Simulation summary

According to DFT (r2SCAN), PdAs2 (Pa-3) has an intraband plasma frequency Ωp of 2.0 eV, an rms electron speed at EF of 0.43 ×10⁶ m/s, an ω_log of 17 meV, a λ-weighted rms phonon frequency √⟨ω²⟩ of 21 meV, a λ⟨(ħω)²⟩ of 44 meV² and an energy below which phonons contribute 50% of the EPC constant λ of 20 meV. According to DFT (r2SCAN), Al9Co3Si (P63/mmc, #194) has an intraband plasma frequency Ωp of 3.6 eV, an rms electron speed at EF of 0.53 ×10⁶ m/s, an ω_log of 28 meV, a λ-weighted rms phonon frequency √⟨ω²⟩ of 32 meV, a λ⟨(ħω)²⟩ of 220 meV² and an energy below which phonons contribute 50% of the EPC constant λ of 30 meV. According to DFT (r2SCAN), GaNiTm (Pnma, #62) has an intraband plasma frequency Ωp of 3.7 eV, an rms electron speed at EF of 0.41 ×10⁶ m/s, a N_↑(EF) + N_↓(EF) of 0.53 per eV per atom, an electron-phonon coupling strength of 0.48, an electron–phonon transport coupling constant λtr of 0.48 and an energy below which phonons contribute 50% of the transport coupling constant λtr of 11 meV. According to PBEsol with spin–orbit coupling, In2PtBa (Cmcm, #63) has a plasma frequency along the a axis of 3.6 eV, an ωp (E ∥ b) of 3.6 eV and a plasma frequency ωp along c of 3.7 eV. According to PBEsol with spin–orbit coupling, HfTi7N8 (Fm-3m) has an intraband plasma frequency Ωp of 7.1 eV, an rms electron speed at EF of 0.68 ×10⁶ m/s, a N_↑(EF) + N_↓(EF) of 0.40 per eV per atom, an electron-phonon coupling strength of 0.71, an electron–phonon transport coupling constant λtr of 0.92 and an energy below which phonons contribute 50% of the transport coupling constant λtr of 30 meV. At the DFT (r2SCAN) level, Rh6LaSi4 (P-6m2, #187) shows an intraband plasma frequency Ωp of 3.4 eV, an rms electron speed at EF of 0.46 ×10⁶ m/s, an ω_log of 21 meV, a λ-weighted rms phonon frequency √⟨ω²⟩ of 26 meV, a λ⟨(ħω)²⟩ of 150 meV² and an energy below which phonons contribute 50% of the EPC constant λ of 21 meV. At the DFT (r2SCAN) level, Mg2Pt5B (I4mm) shows an intraband plasma frequency Ωp of 4.3 eV, an rms electron speed at EF of 0.55 ×10⁶ m/s, a N_↑(EF) + N_↓(EF) of 0.36 per eV per atom, an electron-phonon coupling strength of 0.21, an electron–phonon transport coupling constant λtr of 0.23 and an energy below which phonons contribute 50% of the transport coupling constant λtr of 10 meV. According to DFT (r2SCAN), YPt2B2C (yttrium platinum borocarbide) (I4/mmm, #139) has an intraband plasma frequency Ωp of 5.3 eV, an rms electron speed at EF of 0.59 ×10⁶ m/s, an ω_log of 19 meV, a λ-weighted rms phonon frequency √⟨ω²⟩ of 36 meV, a λ⟨(ħω)²⟩ of 1700 meV² and an energy below which phonons contribute 50% of the EPC constant λ of 15 meV.